Calculations on RbYSe4 in P4/nbm with HSE06 yield a computed electronic band gap of 1.25 eV.